* RhSn4 (P3121): MACE-MPA-0 (machine-learned potential) unit cell volume (15 atoms) 352.9 Å³